Computed values

## Gd2Hf2O7 in C2/m
r2SCAN results
unit cell volume (Z = 2): 365.6 Å³

## rhombohedral AlInO3 in R3c
PBE results
unit cell volume (hexagonal axes, 30 atoms): 316.2 Å³

## Ba2RhNbO6 in Fm-3m
HSE06 results
unit cell volume: 524.4 Å³
number of formula units Z: 4
volume per atom: 13.11 Å³

## cubic RhLiRb2F6 in Fm-3m
HSE06 results
unit cell volume (Z = 4): 567.6 Å³

## orthorhombic HgCu2SiSe2Te2 in Fmm2
mBEEF results
unit cell volume: 807.3 Å³
number of formula units Z: 4

## monoclinic bismuth scandate
r2SCAN results
unit cell volume (Z = 8): 550.8 Å³

## monoclinic GaMn3Nb2 in C2
r2SCAN results
unit cell volume (12 atoms): 179.0 Å³

## MgFeO3 in R-3
PBE results
unit cell volume (hexagonal axes, 30 atoms): 291.4 Å³